Task: estimate the HISS result for KNa₂BiBr₆ [No. 146].
Answer: min. optical phonon freq. at Γ (imag. as negative) 43.73 cm-1

Q: What does HSE06 give for CaAuZn₂Si [No. 107]?
A: The min. optical phonon freq. at Γ (imag. as negative) is 89.21 cm-1.

Task: estimate the PET-OMAD-S (machine-learned potential) result for BaPbW₂O₈ [No. 119].
Answer: min. optical phonon freq. at Γ (imag. as negative) 27.80 cm-1

Q: What does PBEsol give for SiC₂N₄ [No. 224] (under 2 GPa)?
A: The min. optical phonon freq. at Γ (imag. as negative) is -108.9 cm-1, the relative permittivity ε_r (electronic contribution, averaged over directions) is 2.618, the n_avg (long-wavelength limit, mean over directions) is 1.618 and the birefringence (n_e − n_o) is 0.000.

Task: estimate the r2SCAN+D3(BJ) result for InGaS2 [P3m1].
Answer: min. optical phonon freq. at Γ (imag. as negative) 21.24 cm-1

Q: What does PBEsol give for hexagonal cadmium(II) sulfide (uniaxial [1-100] strain of -1.5%)?
A: The min. optical phonon freq. at Γ (imag. as negative) is 40.96 cm-1.

Q: What does PBEsol give for Ti4Al3 [P6/mmm]?
A: The min. optical phonon freq. at Γ (imag. as negative) is 162.3 cm-1.

Task: estimate the PBEsol result for Y₂ZnGe₃ [No. 187].
Answer: min. optical phonon freq. at Γ (imag. as negative) 41.92 cm-1

Q: What does r2SCAN give for TiAgF6 [P-1]?
A: The min. optical phonon freq. at Γ (imag. as negative) is 90.93 cm-1.

Q: What does PET-MAD-S 1.6 (machine-learned potential) give for Cd3Hg3Se5Te [P3m1]?
A: The min. optical phonon freq. at Γ (imag. as negative) is 15.15 cm-1.

Q: What does PBEsol give for TiMo₃Ga₂C₂ [No. 156]?
A: The min. optical phonon freq. at Γ (imag. as negative) is 85.83 cm-1, the ab-plane electron-phonon resistivity at 300 K is 23.57 uOhm cm, the phonon-limited electrical resistivity ρ_c at 300 K is 242.0 uOhm cm, the electron-phonon coupling constant λ is 0.777 and the electron MFP at 300 K is 4.198 nm.

Q: What does PET-MAD-S 1.6 (machine-learned potential) give for LiRhTe₂ [No. 164]?
A: The min. optical phonon freq. at Γ (imag. as negative) is 133.6 cm-1.